At the r2SCAN meta-GGA level, a neutral vacant Cd site (site 2 of 2) in trigonal Cd2HgS3 (cadmium mercury sulfide) (P3m1) (24-atom supercell) (remark: doubtful: the moment doesn't fit the electron count, so bands are partly filled on this k-mesh) shows a calculated largest Eg near the Fermi energy of 0.813 eV and a calculated energy gap between occupied and unoccupied states of 0.000 eV.